Computed values

[r2SCAN+D3(BJ)-ATM] ThSn (space group Pm-3m): unit-cell volume = 57.68 Å³, number of atoms in the cell = 2
[PBEsol] KAsF6 (space group R-3): unit-cell volume (hexagonal axes, 24 atoms) = 350.1 Å³
[PET-OMAD-S (machine-learned potential)] LaYTa2O8 (space group P2): unit cell volume (Z = 1) = 157.6 Å³
[PET-MAD-S 1.6 (machine-learned potential)] Cs3K2Cl5 (space group P4/mmm): unit cell volume = 319.8 Å³, number of formula units Z = 1
[PW91] Sn2CSi (space group P-4m2): unit-cell volume = 88.07 Å³, number of atoms in the cell = 4, volume per atom = 22.02 Å³
[rev-vdW-DF2] WSnS2Se2 (space group R3m): cell volume (hexagonal axes, Z = 3) = 389.0 Å³
[r2SCAN+U] Cs9Cr5O12Cl12 (space group I4/m): volume of the unit cell (76 atoms) = 2218 Å³, volume per atom = 29.18 Å³
[PET-OMat-S (machine-learned potential)] 1T-palladium diselenide (space group P-3m1): cell volume V = 62.09 Å³, number of atoms in the cell = 3
[rVV10] ScSeF (space group C2/m): unit cell volume (Z = 4) = 220.7 Å³
[r2SCAN] Sr2LuIrO6 (space group P21/c): cell volume (20 atoms) = 267.8 Å³
[AM05] Zn2Cd3S4Te (space group I-4m2) (remark: doubtful: the pseudopotential, basis or grid may have caused an error): conventional cell volume = 497.2 Å³, number of formula units Z = 2
[r2SCAN] MgAl3GeN5 (space group Pc): cell volume = 436.4 Å³, number of formula units Z = 4
[PBEsol] Mg3ZnSe4 (space group Pm-3m): unit cell volume = 159.7 Å³, number of formula units Z = 1
[r2SCAN] Mg2Ir3Ge (space group Cmmm): cell volume V (12 atoms) = 172.0 Å³
[r2SCAN] SrBiUO2 (space group I4mm): unit cell volume = 220.3 Å³, number of atoms in the cell = 10, volume per atom = 22.03 Å³
[SevenNet-l3i5 (machine-learned potential)] In4GaPSb4 (space group R3m): unit-cell volume (hexagonal axes) = 1001 Å³, number of formula units Z = 3, volume per atom = 33.35 Å³
[r2SCAN] ordered Ga0.5Al0.5N (space group Pmc21): volume of the unit cell (8 atoms) = 87.28 Å³
[r2SCAN] Ni2CoTe2 (space group C2): cell volume (Z = 2) = 179.1 Å³, volume per atom = 17.91 Å³
[r2SCAN+rVV10] FrPt2Se3 (space group R-3m): volume of the conventional unit cell (hexagonal axes) = 1029 Å³, number of formula units Z = 6, volume per atom = 28.57 Å³
[r2SCAN] ZrIn2Al (space group I4/mmm): volume of the unit cell = 165.1 Å³, number of formula units Z = 2
[r2SCAN] thallous chloride (space group F-43m): unit cell volume (8 atoms) = 359.5 Å³
[PBEsol] ordered MgS0.5Se0.5 (space group P-4m2): cell volume V = 97.19 Å³, number of atoms in the cell = 4
[PBE] L12 NbCo3: unit-cell volume (Z = 1) = 48.05 Å³, volume per atom = 12.01 Å³
[r2SCAN] Ti4Si (space group Fmmm): unit-cell volume (120 atoms) = 1972 Å³, volume per atom = 16.43 Å³